First-principles data

r²SCAN with HSE06 band edges gives the silicon self-interstitial (Si_i) in beta-K2SO4-type dibarium silicate (at the allowed chemical potentials that minimize its formation energy) a formation energy at the VBM for charge state -3 of 21.08 eV and a formation energy at the VBM for charge state -4 of 27.57 eV. r²SCAN+rVV10 with HSE06 band edges gives arsenic substituting for tellurium (As_Te) in InTe (indium(II) telluride) in R3m, no. 160 (3a site (0, 0, 0.49), most favorable growth conditions for the defect) a formation energy at the VBM for charge state 0 of 0.84 eV and a formation energy at the VBM for charge state -1 of 0.87 eV.